tetragonal Y5Ru2Ga (I4/mcm) by DFT (r2SCAN) → Ga NQCC (absolute value) 0.384 MHz, highest zero-field quadrupole resonance frequency of the Ga nuclei 0.192 MHz
orthorhombic CoPO4 (Pca2_1) by r2SCAN+U → hole effective mass along the a axis 19 m_e, c-axis hole effective mass 19 m_e, m*h,b 24 m_e
monoclinic CsAlP2Se3S4 (C2) by r2SCAN+rVV10 → valence-band separation Ev1 − Ev2 0.12 eV
InAs, potassium-for-indium substitution (KIn), growth conditions giving the lowest defect formation energy by r2SCAN+rVV10 with HSE06 band edges (remark: further charges may be stable) → defect formation enthalpy with the Fermi energy at midgap 2.88 eV